First-principles data

- ZrSiO4 (space group I41/amd): PBE (remark: doubtful) electron band mass 2.83 m_e
- HfSiO4 (space group No. 141), at 12 GPa: PBEsol (remark: doubtful) electron band mass 1.54 m_e
- ordered AlP0.75As0.25 (space group No. 115): PBEsol electron band mass 0.30 m_e
- BN (space group No. 187): non-SCC DFTB+LJ (tight binding) (remark: doubtful) electron band mass 0.80 m_e
- Ca3Sb2 (space group No. 164): r2SCAN electron band mass 0.72 m_e
- Al2GeSiO7 (space group No. 8): PBEsol electron band mass 0.44 m_e
- Cs2AgSbCl6 double perovskite (space group No. 225), at 4 GPa: PW91 electron band mass 0.35 m_e
- ordered Mg0.5Zn0.5O (space group No. 187), -3% biaxial strain parallel to (0001), zero out-of-plane strain: PBEsol electron band mass 0.26 m_e